Calculated properties

| crystal | symmetry | functional | phonon entropy Sph(50 K) [J/(mol K)] | phonon entropy Sph(100 K) [J/(mol K)] | phonon entropy Sph(200 K) [J/(mol K)] | phonon entropy Sph(298 K) [J/(mol K)] | phonon entropy Sph(600 K) [J/(mol K)] | phonon entropy Sph(1000 K) [J/(mol K)] | expt. |
|---|---|---|---|---|---|---|---|---|---|
| Ba3Bi2Te2S4 | R-3m | r²SCAN+rVV10 | 85 | 205 | 368 | 473 | 662 | 801 | - |
| HfVP | Pnma | DFT-r2SCAN | 4.2 | 18.6 | 49.8 | 74.4 | 123.0 | 160.5 | - |
| ordered Ba₀.₅Sr₀.₅CO₃ | C2/c | DFT-r2SCAN | 10.5 | 35.5 | 77.0 | 107.5 | 173.0 | 229.5 | - |
| AgCoS₂ | R3̄m | DFT-r2SCAN | 16.8 | 38.8 | 80.4 | 112.8 | 177.6 | 227.6 | - |
| K₃Au₃Sb₂ | R3̄m | r²SCAN+rVV10 | 94.4 | 195.2 | 321.6 | 398.4 | 536.8 | 638.4 | - |
| rock-salt RbH | Fm3̄m | r²SCAN+rVV10 | 14.4 | 29.4 | 48.2 | 62.2 | 92.0 | 116.2 | - |
| 2H-Ge₀.₅Si₀.₅ | - | DFT-r2SCAN | 1.8 | 6.8 | 16.7 | 24.7 | 40.7 | 53.1 | - |
| LiMgAlH₆ | P321 | DFT-r2SCAN | 2.7 | 14.4 | 47.7 | 81.0 | 170.1 | 261.0 | - |
| ErCu₃Fe₄O₁₂ | Im3̄ | r²SCAN+U | 24 | 86 | 236 | 372 | 670 | 914 | - |
| MgTe | P6₃/m | r²SCAN+rVV10 | 15.8 | 33.8 | 60.6 | 78.8 | 112.4 | 137.6 | MgTe (hexagonal, P63mc): standard entropy = 74.5 J/(mol K) (298 K) |
| AgHg₂InTe₄ | I4̄2m | r²SCAN+rVV10 | 105.6 | 204.8 | 330.4 | 407.2 | 544.8 | 646.4 | - |
| MoN2 | P63/mmc | DFT-r2SCAN | 0.6 | 3.6 | 16.5 | 30.9 | 69.6 | 104.1 | - |
| Na₄Ga₃Ge₃O₁₂(BH₄) sodalite | - | DFT-r2SCAN | 40 | 140 | 348 | 516 | 880 | 1188 | - |
| ilmenite-type NaBiO₃ | - | DFT-r2SCAN | 10.0 | 32.0 | 77.0 | 114.0 | 191.5 | 253.0 | - |
| AuCr3O8 | C2/m | r²SCAN+U | 35 | 84 | 179 | 257 | 428 | 571 | - |
| MgZrRhAl | F4̄3m | DFT-r2SCAN | 7.2 | 30.8 | 77.6 | 111.6 | 178.0 | 228.0 | - |
| half-Heusler LiCdAs | - | DFT-r2SCAN | 13.2 | 36.9 | 76.2 | 103.2 | 153.6 | 191.4 | - |
| FeAlF₆ | R3̄ | r²SCAN+U | 6.4 | 32.8 | 97.6 | 154.4 | 276.0 | 373.6 | - |
| Sr₂Pt₃O₉ | I23 | DFT-r2SCAN | 25 | 80 | 189 | 284 | 493 | 662 | - |